{"compound": "intermetallic La3Cu2Ga7", "space_group": "R-3m", "method": "r²SCAN", "main component Vzz of the EFG tensor at Cu [×10²¹ V/m²]": -0.42, "EFG asymmetry parameter η at the Cu site": 0.00, "modulus of the copper nuclear quadrupole coupling e²Qq/h [MHz]": 2.21, "highest Cu NQR frequency [MHz]": 1.11}
{"compound": "BaCa2Te3", "space_group": "P-3m1", "method": "r2SCAN+rVV10", "main component Vzz of the EFG tensor at Ba [×10²¹ V/m²]": -3.08, "EFG asymmetry parameter η at the Ba site": 0.00, "modulus of the barium nuclear quadrupole coupling e²Qq/h [MHz]": 17.6, "highest Ba NQR frequency [MHz]": 8.78, "main component Vzz of the EFG tensor at Ca [×10²¹ V/m²]": 0.26, "EFG asymmetry parameter η at the Ca site": 0.00}
{"compound": "Cu2HgSnSe2Te2", "space_group": "Fmm2", "method": "optB88-vdW", "compression modulus [GPa]": 45}
{"compound": "Zn5Se4S", "space_group": "R3m", "method": "r²SCAN", "remark": "signs depend on the cell's orientation", "frequency-doubling coefficient d33 [pm/V]": -23.4, "frequency-doubling coefficient d22 [pm/V]": 16.0, "frequency-doubling coefficient d31 [pm/V]": 11.0}
{"compound": "intermetallic Ba2CaBi2", "space_group": "Ibam", "method": "r2SCAN+rVV10", "VB1–VB2 splitting [eV]": 0.32}
{"compound": "CsMg6Al5Te14 (cesium magnesium aluminum telluride)", "space_group": "P1", "method": "HSE", "calculated minimum direct band gap [eV]": 3.01}
{"compound": "MnFeInGa", "space_group": "Pmmm", "system": "-1% biaxial strain in the (010) plane", "method": "HSE", "softest optical mode frequency at q = 0 (negative if unstable) [cm-1]": 95.38}
{"compound": "intermetallic Pd2Pt8Al", "space_group": "Immm", "method": "r²SCAN", "distance between the nearest palladium and platinum atoms [Å]": 2.65, "distance between the nearest platinum and aluminum atoms [Å]": 2.70, "nearest-neighbour Pt–Pt distance [Å]": 2.71}
{"compound": "Li2CaRuCl8 (lithium calcium ruthenium chloride)", "space_group": "P-1", "method": "HSE", "calculated band gap [eV]": 1.97}
{"compound": "Fr2KGdI6", "space_group": "Fm-3m", "method": "r2SCAN+rVV10", "avg. Bader charge (Fr) [e]": 0.88, "avg. Bader charge (K) [e]": 0.80, "avg. Bader charge (Gd) [e]": 1.88, "avg. Bader charge (I) [e]": -0.74}
{"compound": "ZrS", "space_group": "P4/nmm", "method": "r²SCAN", "vibrational free energy at 50 K [meV atom⁻¹]": 37, "vibrational free energy at 100 K [meV atom⁻¹]": 33, "vibrational free energy at 200 K [meV atom⁻¹]": 17, "vibrational free energy at 298 K [meV atom⁻¹]": -9, "vibrational free energy at 600 K [meV atom⁻¹]": -133, "vibrational free energy at 1000 K [meV atom⁻¹]": -355}
{"compound": "Tl2SnS3 (thallium tin sulfide)", "space_group": "C2/m", "method": "r²SCAN", "formation energy [eV per atom]": -0.51}
{"compound": "CuSb2 (copper antimonide)", "space_group": "Pnnm", "method": "r²SCAN", "ε2 at 3 eV excluding the intraband (Drude) term": 11, "ε2 at 5 eV excluding the intraband (Drude) term": 6.0}
{"compound": "Cu2CrO2 (copper chromium oxide)", "space_group": "P-3m1", "method": "HSE", "remark": "not the ground state", "net magnetization [Bohr magnetons per atom]": 0.60}
{"compound": "SrB5O7F3", "space_group": "Cmc21", "system": "at 300 K", "method": "r²SCAN", "frequency at 50% cumulative lattice thermal conductivity [cm-1]": 66}
{"compound": "CsTiO6Cl", "space_group": "P312", "system": "(0001) biaxial strain, ε = +1.2%", "method": "r²SCAN", "strain perpendicular to the (0001) plane [%]": -0.592}
{"compound": "Mn2CrSe6 (manganese chromium selenide)", "space_group": "C2/m", "method": "r2SCAN+rVV10", "electronic density of states near the Fermi level (within about 0.2 eV) [states/eV per atom]": 0.288, "degree of spin polarisation around EF [%]": 58.04, "maximum atom-resolved spin moment [μ_B]": 3.314}
{"compound": "SnxHf1−xSe2 (x = 0.741)", "space_group": "P-3m1", "system": "random alloy", "method": "r2SCAN+rVV10", "mixing enthalpy ΔH_mix [meV atom⁻¹]": 34.4, "regular-solution interaction parameter [eV per shared site]": 0.537, "density ρ [g/cc]": 6.16, "(V − V_Vegard)/V_Vegard [%]": 0.9}
{"compound": "intermetallic Ti3Mn4Al", "space_group": "Im-3m", "method": "r²SCAN", "density ρ [g/cc]": 5.96, "crystal binding energy relative to isolated atoms [eV per atom]": 4.03, "DOS(EF) [per eV per atom]": 0.79}
{"compound": "MnRu2PdCo2", "space_group": "P4mm", "method": "r2SCAN+rVV10", "remark": "not the ground state; doubtful: it relaxed to a cell whose proportions differ from the given one's by over 8%", "formation energy [eV per atom]": 0.06}
{"compound": "SrGeF6", "space_group": "Fm-3m", "method": "r²SCAN", "atomic volume [A^3/atom]": 18.6}
{"compound": "Na2ZrMo3O12 (sodium zirconium molybdenum oxide)", "space_group": "C2/c", "method": "r2SCAN+SOC", "VB spin splitting [meV]": 0.00, "spin-splitting parameter α of the valence band [eV Å]": 0.00, "conduction-band spin splitting [meV]": 0.00, "spin-splitting strength α in the conduction band [eV Å]": 0.00}
{"compound": "Ba3Sb2O6", "space_group": "P-1", "method": "r²SCAN", "net magnetization [Bohr magnetons per atom]": 0.00}
{"compound": "Ag5BrI4", "space_group": "I4/mmm", "system": "(110) biaxial strain, ε = +1%", "method": "AM05", "atomic volume [A^3/atom]": 27.4}